First-principles data

Compound & Symmetry & Functional & Result \\
\hline
La4CuIn12 & Im-3m & r2SCAN & colour CIELAB (L*) 87; colour CIELAB (a*) 0.00; colour CIELAB (b*) 6; colour CIELAB (C*) 6 \\
intermetallic Sr$_3$Rh$_2$Cu & R-3c & r2SCAN & colour CIELAB (L*) 74; colour CIELAB (a*) 0.00; colour CIELAB (b*) 4; colour CIELAB (C*) 4 \\
Y2Ru & I4/mcm & r2SCAN & colour CIELAB (L*) 78; colour CIELAB (a*) -5; colour CIELAB (b*) -1; colour CIELAB (C*) 5 \\
intermetallic CuAu$_5$Ga$_4$ & C2/m & r2SCAN & colour CIELAB (L*) 88; colour CIELAB (a*) 0.00; colour CIELAB (b*) 3; colour CIELAB (C*) 3 \\
La4AuGeN & Cmcm & r2SCAN & colour CIELAB (L*) 72; colour CIELAB (a*) 2; colour CIELAB (b*) 1; colour CIELAB (C*) 2 \\
rhenium boride Re$_7$B$_3$ & P6$_3$mc & r2SCAN & colour CIELAB (L*) 80; colour CIELAB (a*) 1; colour CIELAB (b*) 4; colour CIELAB (C*) 4 \\
SrCuSi2 & P21/m & r2SCAN & colour CIELAB (L*) 72; colour CIELAB (a*) 1; colour CIELAB (b*) -2; colour CIELAB (C*) 2 \\
Ti2PtGa & P4/mmm & r2SCAN & colour CIELAB (L*) 78; colour CIELAB (a*) -2; colour CIELAB (b*) 4; colour CIELAB (C*) 4 \\
Nb4MoSi3 & I4/mcm & r2SCAN & colour CIELAB (L*) 80; colour CIELAB (a*) 1; colour CIELAB (b*) 3; colour CIELAB (C*) 3 \\
BaPdAg2In & Imm2 & r2SCAN & colour CIELAB (L*) 82; colour CIELAB (a*) 2; colour CIELAB (b*) 6; colour CIELAB (C*) 7 \\
intermetallic Y$_2$Rh$_2$Cu$_{15}$ & R-3m & r2SCAN & colour CIELAB (L*) 84; colour CIELAB (a*) 1; colour CIELAB (b*) 2; colour CIELAB (C*) 2 \\
intermetallic Sr$_2$Pb$_3$ & P4/mbm & r2SCAN & colour CIELAB (L*) 79; colour CIELAB (a*) -2; colour CIELAB (b*) 8; colour CIELAB (C*) 8 \\
Ag & - & r2SCAN & colour CIELAB (L*) 99; colour CIELAB (a*) 0.00; colour CIELAB (b*) 1; colour CIELAB (C*) 1 \\
strontium platinum silicide SrPtSi$_2$ & Cmcm & r2SCAN & colour CIELAB (L*) 71; colour CIELAB (a*) 3; colour CIELAB (b*) 5; colour CIELAB (C*) 6 \\
intermetallic ScHfZnAl & P4mm & r2SCAN & colour CIELAB (L*) 80; colour CIELAB (a*) 0.00; colour CIELAB (b*) 0.00; colour CIELAB (C*) 1 \\
yttrium iron silicide YFeSi$_3$ & I4mm & r2SCAN & colour CIELAB (L*) 79; colour CIELAB (a*) 1; colour CIELAB (b*) 4; colour CIELAB (C*) 4 \\
MnFeSi4 & P4/mmm & r2SCAN & colour CIELAB (L*) 72; colour CIELAB (a*) -1; colour CIELAB (C*) 2 \\
intermetallic MgHfAu$_2$ & P4/mmm & r2SCAN & colour CIELAB (L*) 79; colour CIELAB (a*) 3; colour CIELAB (b*) 11; colour CIELAB (C*) 11 \\
ruthenium iridium telluride RuIrTe$_4$ & P2/m & r2SCAN & colour CIELAB (L*) 74; colour CIELAB (a*) -1; colour CIELAB (b*) -1; colour CIELAB (C*) 1 \\
HoZn2 & Imma & r2SCAN & colour CIELAB (L*) 78; colour CIELAB (a*) 1; colour CIELAB (b*) 11; colour CIELAB (C*) 11 \\
B1 ScSe & - & r2SCAN & colour CIELAB (L*) 73; colour CIELAB (a*) 6; colour CIELAB (b*) 70; colour CIELAB (C*) 70 \\
Ag4AsSe5 & I4 & r2SCAN & colour CIELAB (L*) 65; colour CIELAB (a*) 2; colour CIELAB (b*) -10; colour CIELAB (C*) 10 \\
intermetallic Ba$_2$AuGa & P2$_1$/m & r2SCAN & colour CIELAB (L*) 75; colour CIELAB (a*) 0.00; colour CIELAB (b*) 6; colour CIELAB (C*) 6 \\
intermetallic SrPdSn$_4$ & Cmcm & r2SCAN & colour CIELAB (L*) 86; colour CIELAB (a*) 2; colour CIELAB (b*) 2; colour CIELAB (C*) 3 \\
barium yttrium boride BaYB$_{12}$ & P4/mmm & r2SCAN & colour CIELAB (L*) 53; colour CIELAB (a*) -6; colour CIELAB (b*) -12; colour CIELAB (C*) 13 \\
NiAs-type IrSn & - & r2SCAN & colour CIELAB (L*) 79; colour CIELAB (a*) 2; colour CIELAB (b*) 4; colour CIELAB (C*) 5 \\
intermetallic Ba$_2$Pt$_6$ZnSn & C2/m & r2SCAN & colour CIELAB (L*) 77; colour CIELAB (a*) -1; colour CIELAB (b*) 0.00; colour CIELAB (C*) 1 \\
ordered Pd$_3$Ga$_{0.75}$Al$_{0.25}$ & P4/mmm & r2SCAN & colour CIELAB (L*) 84; colour CIELAB (a*) -3; colour CIELAB (b*) 3; colour CIELAB (C*) 4 \\
nickel boride Ni$_2$B & C2/m & r2SCAN & colour CIELAB (L*) 79; colour CIELAB (a*) 1; colour CIELAB (b*) 6; colour CIELAB (C*) 6 \\
intermetallic EuAuIn & Pnma & r2SCAN & colour CIELAB (L*) 79; colour CIELAB (a*) -1; colour CIELAB (b*) 3; colour CIELAB (C*) 3 \\
Au2In3Sn & R3m & r2SCAN & colour CIELAB (L*) 90; colour CIELAB (a*) -3; colour CIELAB (b*) 0.00; colour CIELAB (C*) 3 \\
intermetallic Sr$_2$Pd$_3$Al$_5$ & Ibam & r2SCAN & colour CIELAB (L*) 83; colour CIELAB (a*) 0.00; colour CIELAB (b*) 15; colour CIELAB (C*) 15 \\